r²SCAN predicts that PrPd3S4 in Pm-3n has a real part of the dielectric constant at a wavelength of 633 nm of 7.4 and an imaginary part of the relative permittivity at 633 nm of 15.
r²SCAN predicts that HfTi2Ni2Pd2As4 in Pm has a mean Bader atomic volume of hafnium of 13.2 Å3, a mean Bader atomic volume of titanium of 10.5 Å3, a mean Bader atomic volume of nickel of 12.4 Å3, a mean Bader atomic volume of palladium of 18.0 Å3 and a mean Bader atomic volume of arsenic of 20.3 Å3.
r²SCAN gives ordered MgTe0.25Se0.75 in Pm-3m a volume of 22 A^3/atom.
r²SCAN+rVV10 predicts that rubidium gold bismuth antimonide (Rb4Au2BiSb) in Amm2 has a calculated minimum direct band gap of 1.39 eV and a calculated E_g^SOC of 1.26 eV.
r²SCAN+rVV10 gives niobium(IV) oxide in I41/a a volume of 12 A^3/atom.
r²SCAN predicts that the (100) surface of scandium gallium nitride (Sc3GaN) in Pm-3m (terminated by Sc2N over ScGa) has a work function of 3.4 eV.
r²SCAN+rVV10 shifted to the HSE06 gap predicts that Cs2ZnPo2 in Ibam has a zero-frequency electronic refractive index of 2.35, a high-frequency dielectric constant of 5.54, a real part of the complex refractive index at 589 nm of 2.65, a Δn(λ → ∞) of 0.144, a birefringence value (Δn) at λ = 589 nm of 0.182 and a direct absorption onset at α = 1 μm⁻¹ of 2.27 eV.
r²SCAN predicts that barium ruthenium oxide (Ba3RuO6) in P21/c has an elastic modulus c46 of 10.8 GPa.
r²SCAN gives YMgNi intermetallic in P-62m an imaginary dielectric function ε_2 (interband only) at 0.5 eV of 88, an imaginary dielectric function ε_2 (interband only) at 0.75 eV of 61, an imaginary dielectric function ε_2 (interband only) at 1 eV of 34, an imaginary dielectric function ε_2 (interband only) at 1.25 eV of 24, an imaginary dielectric function ε_2 (interband only) at 1.5 eV of 21 and an imaginary dielectric function ε_2 (interband only) at 2 eV of 20.
r²SCAN+rVV10 gives Rb4La3SbS8 in R-3m a m_e* of 0.80 m_e.
r²SCAN predicts that a configurationally random alloy of Ta0.25Sc0.75B2 in P6/mmm has a heat of mixing of -91.1 meV per atom, a regular-solution coefficient of the mixing energy of -1.457 eV per shared site, a crystallographic density D_x of 5.76 g/cm³ and a relative volume deviation from Vegard's law of -1.4 %.
r²SCAN gives Ca3BPO3 in P63/mmc (remark: doubtful) a hole effective mass (harmonic mean over directions) of 1.548 m_e.
MACE-MPA-0 (machine-learned potential) predicts that Zr6PtCu intermetallic in Pm-3 (remark: without LO-TO splitting) has a top zone-centre optical mode of 181 cm-1.
r²SCAN gives barium molybdenum sulfide (BaMoS3) in Pnma (treated as non-magnetic) a calculated energy gap of 0.0 eV.
r²SCAN gives Zn2GeSiAs4 in I-4 a per-atom electron population of the occupied Zn(3d) states of 10, a centroid of the occupied Zn 3d PDOS (E_VBM = 0) of -7.02 eV, a per-atom electron population of the occupied Ge(4s) states of 1.3, a centroid of the occupied Ge 4s PDOS (E_VBM = 0) of -9.57 eV, a per-atom electron population of the occupied Ge(4p) states of 2.4 and a per-atom electron population of the occupied Si(3p) states of 2.4.
r²SCAN+U predicts that Ni3Cr2O8 in C2221 has a mean force-constant self-term for Ni of 191 N/m, a mean force-constant self-term for Cr of 648 N/m and a mean force-constant self-term for O of 224 N/m.